Computed values

| Crystal | Space group | System | Theory | Remark | Result | experiment |
|---|---|---|---|---|---|---|
| MgGa2O4 | Cm | - | HSE06 | - | theoretical band gap 4.46 eV | - |
| TaSiSb | P4/nmm, No. 129 | - | HSEsol | - | theoretical band gap 0.00 eV | - |
| HgRu₁₅C₆₄O₆₄ | C2/m, No. 12 | - | HSE06 | - | theoretical direct band gap 2.90 eV; theoretical fundamental gap including spin–orbit effects 2.91 eV | - |
| ferroelectric orthorhombic HfO₂(210) on top of trigonal GeO₂(101̄0) | - | - | r2SCAN+rVV10 | - | minimum interfacial distance 1.76 angstrom; interface dipole potential step ΔV -2.77 eV | - |
| Nb | Fd-3m | (111) surface, 6.6 Å film | PBEsol | - | theoretical band gap 0.00 eV | bulk Nb (phase not stated): band gap 0 eV (a metal, no gap) |
| C12H20N4O2 | P-1 | - | r2SCAN+rVV10 | - | energy above the hull (EAH) 146 meV/atom; energy of cohesion 4.53 eV/atom; crystal density 1.38 g/cm^3 | - |
| Pt₄PdNi₅ | P4/mmm, No. 123 | - | PET-OMat-S (machine-learned potential) | without LO-TO splitting | maximum zone-center phonon frequency (no LO-TO splitting) 236 cm-1 | - |
| Rb₃GePSe₇ | P1̄, No. 2 | substitutional arsenic on the selenium site (AsSe), 2i site, fractional coordinates 0.04, 0.93, 0.69, growth regime where this defect forms most readily | r2SCAN+rVV10 with HSE06 band edges | - | E_form at the VBM (q = +1) 0.43 eV; E_form at the VBM (q = 0) 1.05 eV; E_form at the VBM (q = -1) 2.27 eV | - |